Computed values

PBE0 gives a Sn dopant on an In site adjacent to an O monovacancy in IGZO (InGaZnO4) (P2/m, #10) (long-range-ordered alloy) an association energy (Sn_In[+] + V_O[2+] → (Sn_In–V_O)[3+], energy released on pairing) of -0.83 eV and an association energy (Sn_In[+] + V_O[0] → (Sn_In–V_O)[+], energy released on pairing) of -0.05 eV.
hybrid DFT (HSE06) predicts that a S dopant on an O site adjacent to a Sn dopant on a Ga site in beta-gallium oxide (remark: S_O–Sn_Ga(+5) may not be converged; S_O(+4) may not be converged; the host may rearrange around S_O(+4)) has an association energy (S_O[4+] + Sn_Ga[+] → (S_O–Sn_Ga)[5+], energy released on pairing) of -1.81 eV.
DFT (r2SCAN) gives a Mg dopant on a Si site adjacent to an interstitial F atom in alpha-quartz silica (remark: Mg_Si–F_i(-3) may not be converged; Mg_Si–F_i can rearrange into a lower defect; F_i can rearrange into a lower defect) an association energy (Mg_Si[2−] + F_i[−] → (Mg_Si–F_i)[3−], energy released on pairing) of -1.26 eV.
hybrid DFT (HSE06) predicts that a Sr dopant on a Hf site adjacent to an O monovacancy in hafnium oxide (HfO2) (Pca21, #29) (remark: the host may rearrange around Sr_Hf–v_O(+2)) has an association energy (Sr_Hf[0] + V_O[2+] → (Sr_Hf–V_O)[2+], energy released on pairing) of 0.93 eV.
hybrid DFT (HSE06) gives a Cl dopant on a Te site adjacent to a Te monovacancy in zinc telluride (ZnTe) (F-43m, #216) (remark: Cl_Te–v_Te(0) can rearrange into a lower defect; the host may rearrange around Cl_Te–v_Te(0); v_Te can rearrange into a lower defect) an association energy (neutral pair from neutral constituents, energy released on pairing) of 1.04 eV.
hybrid DFT (HSE06) gives an indium–oxygen divacancy in bixbyite indium oxide (remark: the host may rearrange around v_In–v_O(+2)) an association energy (V_In[0] + V_O[2+] → (V_In–V_O)[2+], energy released on pairing) of 1.33 eV.
DFT (r2SCAN) predicts that an O dopant on a N site adjacent to a N monovacancy in wurtzite aluminum nitride has an association energy (O_N[+] + V_N[+] → (O_N–V_N)[2+], energy released on pairing) of -0.53 eV, an association energy (O_N[+] + V_N[0] → (O_N–V_N)[+], energy released on pairing) of 0.22 eV, an association energy (O_N[+] + V_N[−] → (O_N–V_N)[0], energy released on pairing) of 1.07 eV, an association energy (O_N[0] + V_N[−] → (O_N–V_N)[−], energy released on pairing) of 1.75 eV and an association energy (O_N[−] + V_N[−] → (O_N–V_N)[2−], energy released on pairing) of 1.59 eV.
hybrid DFT (HSE06) predicts that a Si monovacancy adjacent to an interstitial O atom in beta-silicon nitride (P63/m, #176) (remark: v_Si–O_i(-4) may not be converged; v_Si–O_i can rearrange into a lower defect; v_Si can rearrange into a lower defect; the host may rearrange around O_i(-2)) has an association energy (V_Si[2−] + O_i[2−] → (V_Si–O_i)[4−], energy released on pairing) of 0.04 eV.
hybrid DFT (HSE06) predicts that a Si dopant on a Ga site adjacent to an interstitial F atom in wurtzite gallium nitride (remark: Si_Ga–F_i(+2) can rearrange into a lower defect; F_i can rearrange into a lower defect) has an association energy (Si_Ga[+] + F_i[+] → (Si_Ga–F_i)[2+], energy released on pairing) of -0.43 eV.
hybrid DFT (HSE06) predicts that a Hf monovacancy adjacent to an interstitial H atom in hafnium silicate (HfSiO4) (I41/amd, #141) (remark: v_Hf–H_i(-5) may not be converged; v_Hf(-4) may not be converged) has an association energy (Fermi energy at the conduction band edge, energy released on pairing) of -0.92 eV.
hybrid DFT (HSE06) gives an Ag dopant on a Zn site adjacent to a Zn monovacancy in zinc blende ZnS (F-43m, #216) (remark: Ag_Zn–v_Zn can rearrange into a lower defect) an association energy (Fermi energy at mid-gap, energy released on pairing) of -0.72 eV and an association energy (Fermi energy at the conduction band edge, energy released on pairing) of -0.91 eV.
hybrid DFT (HSE06) predicts that substitutional O adjacent to substitutional S in cubic diamond (carbon) has an association energy (O_C[0] + S_C[2+] → (O_C–S_C)[2+], energy released on pairing) of 2.81 eV and an association energy (O_C[0] + S_C[+] → (O_C–S_C)[+], energy released on pairing) of 3.99 eV.
hybrid DFT (HSE06) gives a C dopant on an As site adjacent to an interstitial H atom in zinc blende boron arsenide an association energy (C_As[−] + H_i[+] → (C_As–H_i)[0], energy released on pairing) of 1.93 eV and an association energy (C_As[−] + H_i[0] → (C_As–H_i)[−], energy released on pairing) of 1.37 eV.
PBE0 gives a N dopant on an O site adjacent to a Zn dopant on an Al site in alpha-alumina (R-3c, #167) an association energy (N_O[2+] + Zn_Al[0] → (N_O–Zn_Al)[2+], energy released on pairing) of 2.17 eV, an association energy (N_O[+] + Zn_Al[−] → (N_O–Zn_Al)[0], energy released on pairing) of 0.97 eV, an association energy (N_O[0] + Zn_Al[−] → (N_O–Zn_Al)[−], energy released on pairing) of 0.19 eV and an association energy (N_O[−] + Zn_Al[−] → (N_O–Zn_Al)[2−], energy released on pairing) of -0.65 eV.
PBE0 gives a Be dopant on a B site adjacent to a Mg dopant on a B site in h-boron nitride (remark: Be_B–Mg_B(-2) has rearranged away from the named sites) an association energy (Be_B[−] + Mg_B[−] → (Be_B–Mg_B)[2−], energy released on pairing) of 0.04 eV.
hybrid DFT (HSE06) predicts that a Sn dopant on a Ge site adjacent to an interstitial F atom in zinc blende Si0.5Ge0.5 (F-43m, #216) (long-range-ordered alloy) (remark: Sn_Ge(0) can rearrange into a lower defect; F_i(+1) can rearrange into a lower defect; F_i can rearrange into a lower defect) has an association energy (Sn_Ge[0] + F_i[+] → (Sn_Ge–F_i)[+], energy released on pairing) of 0.06 eV.
DFT (r2SCAN) gives Y on Zr's site next to Y on Zr's site in HfZrO4 (Pc) (an ordered alloy) an association energy (Y_Zr[0] + Y_Zr[0] → (Y_Zr–Y_Zr)[0], energy released on pairing) of 0.18 eV and an association energy (Y_Zr[−] + Y_Zr[−] → (Y_Zr–Y_Zr)[2−], energy released on pairing) of -0.17 eV.
hybrid DFT (HSE06) predicts that Nb on Zr's site next to Sr on Zr's site in monoclinic ZrO2 (P21/c) has an association energy (Nb_Zr[+] + Sr_Zr[2−] → (Nb_Zr–Sr_Zr)[−], energy released on pairing) of 0.58 eV, an association energy (Nb_Zr[0] + Sr_Zr[2−] → (Nb_Zr–Sr_Zr)[2−], energy released on pairing) of 0.16 eV and an association energy (Nb_Zr[−] + Sr_Zr[2−] → (Nb_Zr–Sr_Zr)[3−], energy released on pairing) of -0.25 eV.
hybrid DFT (HSE06) gives a Mg dopant on a Zn site adjacent to a S dopant on an O site in zincite (zinc oxide) (remark: the host may rearrange around S_O(+2)) an association energy (Mg_Zn[0] + S_O[2+] → (Mg_Zn–S_O)[2+], energy released on pairing) of -0.34 eV.
hybrid DFT (HSE06) gives In on Si's site next to Te on Si's site in diamond cubic Si (Fd-3m) an association energy (Fermi energy at the valence band edge, energy released on pairing) of 1.21 eV, an association energy (Fermi energy at mid-gap, energy released on pairing) of 1.35 eV, an association energy (Fermi energy at the conduction band edge, energy released on pairing) of 0.89 eV and an association energy (neutral pair from neutral constituents, energy released on pairing) of 1.89 eV.
hybrid DFT (HSE06) gives a Ti dopant on a Mg site adjacent to a Mg monovacancy in periclase (magnesium oxide) an association energy (Ti_Mg[2+] + V_Mg[0] → (Ti_Mg–V_Mg)[2+], energy released on pairing) of 0.64 eV, an association energy (Ti_Mg[2+] + V_Mg[−] → (Ti_Mg–V_Mg)[+], energy released on pairing) of 1.33 eV, an association energy (Ti_Mg[2+] + V_Mg[2−] → (Ti_Mg–V_Mg)[0], energy released on pairing) of 1.96 eV, an association energy (Ti_Mg[+] + V_Mg[2−] → (Ti_Mg–V_Mg)[−], energy released on pairing) of 1.06 eV and an association energy (Ti_Mg[0] + V_Mg[2−] → (Ti_Mg–V_Mg)[2−], energy released on pairing) of 0.17 eV.
DFT (r2SCAN) predicts that a N dopant on an O site adjacent to an O monovacancy in C-type scandium oxide (remark: N_O–v_O(+6) may not be converged) has an association energy (N_O[4+] + V_O[2+] → (N_O–V_O)[6+], energy released on pairing) of -1.48 eV.
hybrid DFT (HSE06) gives a Ga dopant on a Sn site adjacent to an In dopant on a Sn site in rutile tin dioxide (remark: the host may rearrange around Ga_Sn–In_Sn(0)) an association energy (Ga_Sn[0] + In_Sn[0] → (Ga_Sn–In_Sn)[0], energy released on pairing) of 0.80 eV.
hybrid DFT (HSE06) gives a B dopant on a Ga site adjacent to an O dopant on an As site in zinc blende gallium arsenide (F-43m, #216) an association energy (Fermi energy at the valence band edge, energy released on pairing) of 0.14 eV, an association energy (Fermi energy at mid-gap, energy released on pairing) of 0.14 eV and an association energy (neutral pair from neutral constituents, energy released on pairing) of 0.21 eV.